Computed values

Crystal; Symmetry; Case; Theory; Result
orthorhombic Tl2Ag2SiTe4; No. 42; temperature: 300; Boltzmann equation in PET-MAD, on a structure that the potential relaxed and DFT didn't; average phonon linewidth-to-frequency ratio at 300 K from the Boltzmann transport equation with a machine-learned interatomic potential 27.68 %
InN; -; temperature: 300; Boltzmann equation in PET-MAD, on a structure that the potential relaxed and DFT didn't; "average phonon linewidth-to-frequency ratio at 300 K from the Boltzmann transport equation with a machine-learned interatomic potential 0.25 %; relative coherence contribution to the lattice thermal conductivity at 300 K (BTE, machine-learned potential) 0.07 %; MLIP-BTE ratio of four-phonon to total scattering for heat-conducting modes at T = 300 K 10.2 %; Λ_50 at 300 K (phonon BTE, MLIP) 256.1 nm"